Calculated properties

Compound	Symmetry	System	Functional	Contribution of {001} to the surface area of the equilibrium crystal shape (ECS) [%]
tetragonal FrRu2P2	I4/mmm, No. 139	face: (0 0 1)	r2SCAN	59